With r2SCAN, we obtain for copper indium tungsten oxide (CuInW$_{2}$O$_{8}$) in C2/c, no. 15 a work of adhesion to Ag(111) by r2SCAN of 0.67 J/m², an energy of the interface with Ag(111) by r2SCAN of 0.78 J/m² and a wetting ratio with Ag(111) by r2SCAN of 0.37.

Calculations on a defect pair of a substitutional Ge impurity at the Ga site and the N self-interstitial in wurtzite gallium nitride with HSE06 yield a net spin moment (charge +2) of 2 μB, a net spin moment (charge +1) of 1 μB and a net spin moment (charge 0) of 0 μB.

With HSE06, we obtain for rubidium sodium mercury hydride (Rb$_{3}$NaHg$_{2}$H$_{8}$) in P$\bar{3}$m1, no. 164 a theoretical band gap of 4.14 eV.

Calculations on intermetallic Ti$_{5}$TaZn$_{4}$ in P4/mmm, no. 123 with r2SCAN yield a volume of 15.9 Å³ per atom.

Calculations on tetragonal CuGaSe$_{2}$(103) with a palmierite-type Sr$_{3}$V$_{2}$O$_{8}$(01$\bar{1}$5) overlayer with r2SCAN+rVV10 with HSE06 band edges yield a valence offset (film less substrate) of -3.76 eV and a conduction offset (film less substrate) of 0.108 eV.

With r2SCAN, we obtain for ZnCu$_{2}$SiSe$_{2}$S$_{2}$ in Fmm2, no. 42 (remark: signs depend on the cell's orientation) a piezoelectric stress coefficient (e15) of -0.02 C/m², a piezoelectric stress coefficient (e24) of 0.08 C/m², a piezoelectric stress coefficient (e31) of 0.04 C/m², a piezoelectric stress coefficient (e32) of 0.13 C/m² and a piezoelectric stress coefficient (e33) of 0.15 C/m².

With r2SCAN+rVV10, we obtain for platinum tin selenide (PtSnSe$_{4}$) in C2/m, no. 12 (at 600 K) a lattice thermal conductivity of 7.7 W/(m K), an isotopically pure lattice thermal conductivity of 7.8 W/(m K), a lattice thermal conductivity in 100 nm grains of 4.9 W/(m K), a lattice thermal diffusivity of 4.5 mm²/s, an isochoric heat capacity of 1.72 MJ/(m³ K) and a heat capacity weighted anharmonic linewidth percent of frequency of 1.4.

Calculations on sodium thallium mercury chloride (NaTlHg$_{2}$Cl$_{8}$) in P$\bar{1}$, no. 2 with r2SCAN+rVV10 yield a hole mass (at 2° from [1−10]) of 0.64 m_e, a hole mass (at 6° from [111]) of 9.6 m_e and a hole mass (at 3° from [11−1]) of 22 m_e.